Computed values

[r2SCAN+U] CoLa3O6 in Cmc21: volume of the conventional unit cell = 632.8 Å³, number of atoms in the cell = 40
[PET-OMat-S (machine-learned potential)] Al13Co2Sn in Amm2: volume of the conventional unit cell (32 atoms) = 514.6 Å³
[GGA-PBEsol] CrCs4Te4 in I-42m: volume of the conventional unit cell = 837.4 Å³, number of atoms in the cell = 18
[r²SCAN] AgBi8Cu3Pt4 in P-3m1: volume of the conventional unit cell (Z = 1) = 366.4 Å³
[PET-MAD-S 1.6 (machine-learned potential)] Mo3N4Ti in P2/m: volume of the conventional unit cell = 79.64 Å³, number of formula units Z = 1
[r2SCAN+rVV10] NbNCl in Pmmn: volume of the conventional unit cell (Z = 2) = 104.8 Å³
[GGA-PBEsol] MgO2Zn in P3m1: volume of the conventional unit cell = 142.4 Å³, number of formula units Z = 3
[r²SCAN] Au2Cu5Pt2 in C2/m: volume of the conventional unit cell (18 atoms) = 247.0 Å³
[r2SCAN+rVV10] MgO4W in C2/m: volume of the conventional unit cell = 637.9 Å³, number of formula units Z = 8, volume per atom = 13.29 Å³
[GGA-PBEsol] Ag2PdS2 in Cmc21: volume of the conventional unit cell = 351.6 Å³, number of formula units Z = 4
[GGA-PBEsol] Cd5Cu in P4/mmm: volume of the conventional unit cell (6 atoms) = 114.8 Å³, volume per atom = 19.14 Å³
[EAM (force field)] L12 PdCu3 in Pm-3m: volume of the conventional unit cell (Z = 1) = 50.67 Å³, volume per atom = 12.67 Å³
[PET-MAD-S 1.6 (machine-learned potential)] Au3V in P4/mmm (remark: not the ground state): volume of the conventional unit cell (Z = 1) = 66.40 Å³
[r²SCAN] O3ZnZr in Pca21: volume of the conventional unit cell = 922.4 Å³, number of atoms in the cell = 80
[r2SCAN+rVV10] As4Cl2O12Sr3 in P-3: volume of the conventional unit cell (Z = 1) = 321.1 Å³
[GGA-PBE] NSSe2Tl3 in Cm: volume of the conventional unit cell = 384.2 Å³, number of formula units Z = 2